Calculated properties

SrLaPd4In2 [P-6m2] by r2SCAN meta-GGA -> resistivity temperature coefficient α at room temperature 0.34 % per K, electrical resistivity at 77 K 3.7 micro-ohm cm, ρ_wire (8 nm, 300 K, best of three axes) 23 micro-ohm cm, electronic mean free path λ at room temperature weighted by contribution to the current 8.4 nm, Drude scattering time τ at room temperature 12 fs, κel at room temperature from the Wiedemann–Franz relation 43 W/m-K